Simulation summary

1. Ho₂CuO₄ in Cmce: r2SCAN largest altermagnetic splitting 0.05 eV, mean altermagnetic splitting 0.009 eV, lead of the best altermagnetic order over the best other 0.0 meV per magnetic atom
2. Ni₂TiO₄ in Cmmm: r2SCAN+U largest altermagnetic splitting 0.40 eV, mean altermagnetic splitting 0.076 eV, lead of the best altermagnetic order over the best other 0.0 meV per magnetic atom